Computed values

When As1 Cu1 Ge1 Te1 (R3m) is calculated with PBEsol + SOC, the superconducting temperature at other mu star (0.10) is 0.00 K and the superconducting temperature at other mu star (0.16) is 0.00 K.
When SrSnP (P4/nmm) is calculated with r²SCAN, the superconducting temperature at other mu star (0.10) is 2.0 K and the superconducting temperature at other mu star (0.16) is 0.85 K.
We ran r²SCAN on MgCu4Sn (F-43m) and found that its superconducting temperature at other mu star (0.10) is 0.00 K and its superconducting temperature at other mu star (0.16) is 0.00 K.
When Y3Rh2AgIn3 (P-62m) is calculated with r²SCAN, the superconducting temperature at other mu star (0.10) is 0.80 K and the superconducting temperature at other mu star (0.16) is 0.16 K.